Task: estimate the DFT-LDA result for the Ce-Pt compound CePt (Cmcm).
Answer: spin magnetic moment of Ce 0.27 μ_B